Simulation summary

According to LDA, L12 Ni3Pt (space group Pm-3m) has a unit-cell volume of 45.23 Å³, a number of atoms in the cell of 4 and a volume per atom of 11.31 Å³.

According to HSEsol, LaTlP2S6 (space group P2_1/c) has a volume of the unit cell of 956.4 Å³ and a number of formula units Z of 4.

According to HSE06, TiTe3Se (space group Ama2) has a conventional cell volume of 553.4 Å³ and a number of formula units Z of 4.

At the PBEsol level, Fe5Co4Pt (space group P4/mmm) shows a volume of the unit cell of 114.7 Å³, a number of formula units Z of 1 and a volume per atom of 11.47 Å³.

According to PBEsol, Al5Ni3PtCo (space group I4/mmm) has a volume of the unit cell (Z = 4) of 486.4 Å³.

According to PBEsol, Bi3Sr (space group Pm-3m) (remark: doubtful) has a cell volume (4 atoms) of 124.0 Å³.

According to HSE06, Y2Co4SiGeAs2 (space group Amm2) has a unit cell volume (20 atoms) of 307.7 Å³.

According to PBE, Nb2BaP2O11 (space group R-3m) has a unit cell volume (hexagonal axes) of 728.2 Å³ and a number of atoms in the cell of 48.

According to vdW-DF-cx, SnTi3 (space group Pm-3m) has a volume of the unit cell (Z = 1) of 69.75 Å³ and a volume per atom of 17.44 Å³.

According to SevenNet-l3i5 (machine-learned potential), VCsS2 (space group C2/c) has a conventional cell volume of 513.6 Å³ and a number of formula units Z of 4.

At the r²SCAN+U level, PuLaRbBr6 (space group P-31c) shows a cell volume V (Z = 2) of 760.3 Å³.

At the PBEsol level, Ag3Ti2 (space group I4/mmm) shows a unit cell volume (10 atoms) of 165.9 Å³.

According to r²SCAN+rVV10, KRh4In5 (space group P4/nmm) has a unit cell volume of 452.4 Å³ and a number of atoms in the cell of 20.

According to GFN1-xTB (tight binding), GaAl7P2As6 (space group Pmm2) has a unit cell volume (16 atoms) of 348.5 Å³.

At the rVV10 level, Sr2TeI2 (space group P-3m1) shows a unit-cell volume of 210.3 Å³, a number of atoms in the cell of 5 and a volume per atom of 42.07 Å³.

According to PET-OMAD-S (machine-learned potential), SnZn5 (space group R32) has a conventional cell volume (hexagonal axes) of 312.3 Å³ and a number of atoms in the cell of 18.

According to HSE06, P4ON6 (space group Pnnm) has a volume of the conventional unit cell (Z = 2) of 286.4 Å³.

According to HSE06, BiHgBaCs (space group F-43m) has a volume of the conventional unit cell of 672.8 Å³, a number of atoms in the cell of 16 and a volume per atom of 42.05 Å³.

At the PBEsol level, In2CaSr2As4 (space group C2/m) shows a unit cell volume of 476.1 Å³ and a number of atoms in the cell of 18.

At the LDA level, Nb5TaN6 (space group C2/m) shows a volume of the unit cell of 251.2 Å³ and a number of formula units Z of 2.

At the r2SCAN level, Al4Fe2Mn (space group R-3m) shows a conventional cell volume (hexagonal axes, Z = 3) of 286.3 Å³ and a volume per atom of 13.63 Å³.

According to SCAN+rVV10, Pt2NbIn (space group P4/mmm) has a volume of the unit cell (4 atoms) of 65.44 Å³.

According to r2SCAN, TaAg2CsTe4 (space group Pna2_1) has a cell volume of 1189 Å³ and a number of atoms in the cell of 32.

According to r2SCAN, AuPt5 (space group P4/mmm) has a volume of the conventional unit cell of 93.85 Å³, a number of formula units Z of 1 and a volume per atom of 15.64 Å³.

According to r2SCAN, WReB4 (space group Pmma) has a cell volume of 111.4 Å³ and a number of formula units Z of 2.

According to PBEsol, Ca2SiO4 (space group P2_1/c) has a unit cell volume (28 atoms) of 373.0 Å³.

According to r2SCAN, Ti2RuIr (space group P4/mmm) has a cell volume (4 atoms) of 58.52 Å³.

At the r2SCAN level, SnNi4Sb (space group P4mm) shows a unit-cell volume of 85.24 Å³ and a number of formula units Z of 1.

According to vdW-DF-cx, Rh2TiSn (space group I4/mmm) has a cell volume (Z = 2) of 122.6 Å³.

According to r2SCAN, Li3S2 (space group P21/c) has a volume of the unit cell (Z = 4) of 335.6 Å³.

At the PET-MAD-S 1.6 (machine-learned potential) level, rock-salt ScN (space group Fm-3m) shows a unit cell volume (8 atoms) of 89.81 Å³.

According to r²SCAN+rVV10, GaB2N2 (space group P-3m1) has a unit cell volume of 107.5 Å³ and a number of atoms in the cell of 10.